Simulation summary

cubic perovskite PTO
functional: LDA
unit cell volume (Z = 1): 58.84 Å³
volume per atom: 11.77 Å³

rock salt rubidium chloride
functional: PBEsol
unit cell volume (8 atoms): 279.1 Å³
volume per atom: 34.89 Å³

monoclinic Br6C6 [P21/c, monoclinic]
functional: rVV10
unit cell volume (Z = 2): 494.2 Å³

orthorhombic PSbSiZn [I212121, orthorhombic]
functional: r²SCAN
unit cell volume: 366.2 Å³
number of atoms in the cell: 16

InGa2CrSe6 [C2/c]
functional: r²SCAN
unit cell volume (40 atoms): 950.8 Å³

tetragonal Bi2SZn4 [P4/mmm, tetragonal]
functional: PET-MAD-S 1.6 (machine-learned potential)
unit cell volume: 171.4 Å³
number of formula units Z: 1

TiWTaC3 [C2/c]
functional: PBEsol
unit cell volume (Z = 4): 248.4 Å³
volume per atom: 10.35 Å³

Li3In2 [R-3m]
functional: r²SCAN
unit cell volume (hexagonal axes): 284.1 Å³
number of formula units Z: 3

rhombohedral Te2Y3 [R-3m, rhombohedral]
functional: r²SCAN
unit cell volume (hexagonal axes, Z = 3): 467.1 Å³

tetragonal sodium hydroxide (NaOH) [P4/nmm, tetragonal]
functional: MACE-MPA-0 (machine-learned potential)
unit cell volume (Z = 2): 95.78 Å³
volume per atom: 15.96 Å³

tetragonal ErGa4Mo2 [I4/mmm, tetragonal]
functional: r²SCAN
unit cell volume (Z = 2): 232.4 Å³
volume per atom: 16.60 Å³

tetragonal CsF4Mo [P4/mmm, tetragonal]
functional: r²SCAN+U
unit cell volume: 115.7 Å³
number of formula units Z: 1

orthorhombic CHf2Mo2N [Cmmm, orthorhombic]
functional: PBEsol
unit cell volume (Z = 2): 165.0 Å³

GeTi3O8 [R3m]
functional: PET-OMAD-S (machine-learned potential)
unit cell volume (hexagonal axes, 36 atoms): 839.3 Å³
volume per atom: 23.31 Å³

orthorhombic Pb3S2Se2Zn [Pmm2, orthorhombic]
functional: HISS
unit cell volume: 209.6 Å³
number of formula units Z: 1
volume per atom: 26.20 Å³

Ca5Ge3O11 [C2/m]
functional: HSE06
unit cell volume: 1049 Å³
number of atoms in the cell: 76

cubic KRbTe [F-43m, cubic]
functional: PBEsol
unit cell volume (12 atoms): 566.1 Å³

LaScAl2O6 [I-42m]
functional: PBE
unit cell volume: 209.6 Å³
number of formula units Z: 2

rhombohedral CSeY2 [R-3m, rhombohedral]
functional: r²SCAN
unit cell volume (hexagonal axes, Z = 3): 242.5 Å³
volume per atom: 20.21 Å³

rutile iridium dioxide
functional: PET-OMAD-S (machine-learned potential)
unit cell volume: 63.15 Å³
number of formula units Z: 2

wurtzite cadmium sulphide [P63mc, hexagonal]
functional: SevenNet-l3i5+D3(BJ) (machine-learned potential)
unit cell volume (4 atoms): 101.1 Å³

tetragonal CaCo4Sn6 [I-42m, tetragonal]
functional: PET-OMat-S (machine-learned potential)
unit cell volume: 425.0 Å³
number of formula units Z: 2

monoclinic GeNiRuSi [Pm, monoclinic]
functional: PBEsol
unit cell volume (Z = 2): 105.6 Å³

tetragonal BaO2SSn [P4/mmm, tetragonal]
functional: MACE-MPA-0 (machine-learned potential)
unit cell volume: 92.78 Å³
number of formula units Z: 1
volume per atom: 18.56 Å³